Simulation summary

Task: estimate the DFT-HSE06 result for TiPtZnIn (space group F4̄3m, #216).
Answer: cell volume 264.2 Å³ and number of atoms in the cell 16

Task: estimate the BEEF-vdW result for ScTaS₄ (space group P2/m, #10).
Answer: cell volume 138.8 Å³, number of formula units Z 1 and volume per atom 23.13 Å³

Task: estimate the PET-OMat-S (machine-learned potential) result for Cd₃Pb₂Se₄Te (space group Cm, #8).
Answer: cell volume 696.0 Å³ and number of atoms in the cell 20

Q: What does DFT-PBE give for PbIn (space group R3̄m, #166)?
A: The cell volume (hexagonal axes) is 179.2 Å³ and the number of atoms in the cell is 6.

Task: estimate the DFT (LDA) result for Sr₂NiAl₂Ga (space group P6̄m2, #187).
Answer: cell volume 140.7 Å³ and number of atoms in the cell 6

Q: What does SevenNet-l3i5 (machine-learned potential) give for Ti₂Co₃Zn (space group R3̄m, #166)?
A: The cell volume (hexagonal axes, 18 atoms) is 231.6 Å³.

Q: What does TM give for CsScS₂ (space group P6₃/mmc, #194)?
A: The cell volume (Z = 2) is 203.0 Å³.

Q: What does MACE-MPA-0+D3(BJ) (machine-learned potential) give for ScCuO₂ (space group C2/m, #12)?
A: The cell volume is 102.4 Å³ and the number of atoms in the cell is 8.

Q: What does PET-OMat-S (machine-learned potential) give for Pd₂Al (space group C2/m, #12)?
A: The cell volume (12 atoms) is 177.6 Å³.

Q: What does DFT-HSE06 give for Ba₃Sr₃S₂Se₄ (space group Cm, #8)?
A: The cell volume (24 atoms) is 780.4 Å³.

Task: estimate the DFT-r2SCAN result for Zr₃C₂N (space group P3̄m1, #164).
Answer: cell volume (Z = 1) 76.56 Å³

Task: estimate the DFT-r2SCAN result for ordered Hf₀.₅Zr₀.₅Ni (space group Amm2, #38).
Answer: cell volume 130.1 Å³, number of atoms in the cell 8 and volume per atom 16.26 Å³

Task: estimate the DFT-PBEsol result for SnPb₂STe₂ (space group C2/c, #15) (remark: doubtful: it relaxed to a cell whose proportions differ from the given one's by over 8%).
Answer: cell volume 719.2 Å³, number of atoms in the cell 24 and volume per atom 29.97 Å³

Task: estimate the DFT-PBEsol result for TaSi₃CGe₃ (space group P3m1, #156).
Answer: cell volume 147.7 Å³, number of atoms in the cell 8 and volume per atom 18.46 Å³

Q: What does HSEsol give for NaAgZnSiTe₄ (space group I4̄, #82)?
A: The cell volume is 487.9 Å³, the number of atoms in the cell is 16 and the volume per atom is 30.49 Å³.

Task: estimate the MS-B86bl result for Hf₂ZrTi₃Sn₃ (space group Amm2, #38).
Answer: cell volume (18 atoms) 368.2 Å³